Computed values

## Mo₂RhCo (P4/mmm)
LDA results
ΔH_f: -0.11 eV/atom